First-principles data

KCo2As2 [I4/mmm] by r2SCAN meta-GGA -> phonon-limited resistivity at 300 K along the best direction in r2SCAN 16.49 μΩ cm, ratio of the highest to the lowest resistivity by direction in r2SCAN 7.12, phonon-limited resistivity at 77 K by Ziman's formula 3.51 μΩ cm, rise of the phonon-limited resistivity with temperature at 300 K in r2SCAN 0.37 % per K, Drude lifetime of the electrons at 300 K in r2SCAN 21.2 fs, plasma energy in r2SCAN 3.16 eV
monoclinic Ni$_5$Ta$_3$P$_4$ [Pm] by r2SCAN, from the Fermi surface -> mean plasma frequency 2.37 eV
monoclinic UPtO$_4$ [C2/m] by r2SCAN meta-GGA -> net magnetic moment 0.0 μB per atom
rock-salt BaS [Fm-3m] by DFT (PBE) -> Poisson's ratio (Hill average) 0.256, longitudinal speed of sound in a polycrystal 4.206 km/s, transverse speed of sound in a polycrystal 2.410 km/s, elastic Debye temperature 247.7 K
cubic RuMo$_2$W [Fm-3m] by DFT (PBEsol) -> bulk modulus 298 GPa
cubic WGe [P2$_1$3], cell parameters taken from RuGe by rev-vdW-DF2 -> theoretical band gap 0.0 eV
Ba2ZrTiO6 [Fm-3m] by DFT (PBE) -> static dielectric constant 264
tetragonal Ca$_3$BC$_2$H [P4/mmm] by r2SCAN meta-GGA -> volume 15 Å³ per atom
SrGa2 [P6/mmm] by r2SCAN+D3(BJ)-ATM -> theoretical band gap 0.0 eV
tetragonal bismuth arsenate (BiAsO$_4$) [I4$_1$/a] by r2SCAN meta-GGA -> highest vibration at Γ, without the longitudinal shift 808 cm⁻¹, strongest Raman line between 700 and 1400 cm⁻¹ 808 cm⁻¹, scattering efficiency of the strongest Raman line between 700 and 1400 cm⁻¹ 384.9 10⁻⁹ per cm and steradian, scattering efficiency of all the Raman lines between 700 and 1400 cm⁻¹, longitudinal ones aside 607.2 10⁻⁹ per cm and steradian, share of the strongest Raman line between 700 and 1400 cm⁻¹ in the spectrum's area 37 %
BaBeF4 [I41/a] by r2SCAN meta-GGA -> formation energy -3.9 eV per atom
tetragonal CuPbOBr [P4/nmm] by HSE06+D3 -> net magnetic moment 0.0 μB per atom
triclinic C$_3$H$_3$S$_2$I [P-1] by HSE06+D3 -> theoretical least direct gap 2.20 eV, density 2.55 g/cm³
ullmannite-type PdSbS by HSEsol -> theoretical band gap 0.0 eV
monoclinic NbSnO$_3$F [Cc] by r2SCAN+rVV10 -> net magnetic moment 0.0 μB per atom
tetragonal Th$_2$N$_2$Te [I4/mmm] by DFT (PBE) -> density 9.27 g/cm³, energy above competing phases -340 meV/atom, cohesive energy 6.92 eV/atom [measured: density = 9.44 g/cm³ (U2N2Sb type, X-ray density, X-ray diffraction)]
Cs2NaBiCl6 [Fm-3m] by r2SCAN meta-GGA -> density 3.67 g/cm³, energy above competing phases -11 meV/atom, cohesive energy 3.13 eV/atom
hexagonal VCuS$_2$ [P6$_3$mc], non-spin-polarized by r2SCAN meta-GGA -> volume 15 Å³ per atom
fluorite-type lanthanum dihydride [Fm-3m], (001) in-plane biaxial strain of -1% by DFT (PBEsol) -> resistivity times mean free path, ρλ (in the basal plane) 16.39 10⁻¹⁶ Ω m², resistivity times mean free path, ρλ (along c) 17.17 10⁻¹⁶ Ω m², energy relative to the unstrained cell 0.786 meV/atom, mean in-plane stress, positive in tension -0.848 GPa
tetragonal BiTl$_3$Cl$_6$ [P4$_2$/m] by HSE06 hybrid DFT -> theoretical band gap 3.5 eV
tetragonal Ga$_3$Zn$_2$Cu$_2$P$_5$ [I-4m2] by HSE06 hybrid DFT -> theoretical band gap 0.4 eV
tetragonal magnesium sulfate (MgSO$_4$) [I-4] by DFT (PBEsol) -> density 1.922 g/cm³, mean distance to the nearest neighbour 1.553 Å, lattice constant a 5.221 Å, lattice constant c 7.630 Å, mean distance from the Mg site to its 4 nearest neighbours 1.933 Å [measured: MgSO4 (orthorhombic): density = 2.908 g/cm³ (calculated crystallographic density)]
trigonal ZnBeS$_2$ [P3m1] by DFT (PBEsol) (remark: doubtful) -> birefringence (extraordinary less ordinary index) 0.065
rhombohedral Mn$_3$B [R-3m] by r2SCAN meta-GGA -> formation energy 0.4 eV per atom
Ca2ReO5(CN) [P1] by r2SCAN+rVV10 -> lowest optical vibration 101 cm⁻¹, highest vibration at Γ, with the longitudinal shift 2147 cm⁻¹, total width of the hyperbolic ranges 383 cm⁻¹, lowest polar vibration 101 cm⁻¹
tetragonal vanadium monohydride (VH) [I-4m2] by r2SCAN meta-GGA -> highest vibration at Γ, without the longitudinal shift 1430 cm⁻¹, lowest optical vibration 1038 cm⁻¹, frequency of H in step with its own copies 1300 cm⁻¹
monoclinic Ag$_3$P$_3$H$_4$ [C2/c] by r2SCAN meta-GGA -> volume 17 Å³ per atom
trigonal IrBiLaO$_6$ [P3] by r2SCAN meta-GGA -> formation energy -1.7 eV per atom
orthorhombic strontium thioaluminate (SrAl$_2$S$_4$) [Fdd2] by r2SCAN meta-GGA -> formation energy -1.7 eV per atom
Ca2MgP2 [Pnma], gap: HSE06, wavelength: 589, thickness: 500 by r2SCAN meta-GGA -> theoretical Kane energy of the transition across the least direct gap 0.00 eV
trigonal AlAu$_7$AgCu$_2$O$_2$ [P3m1] by r2SCAN+rVV10 -> formation energy -0.7 eV per atom
Re2NiBe2Si [Cmcm], no spin by r2SCAN meta-GGA -> bulk modulus 286 GPa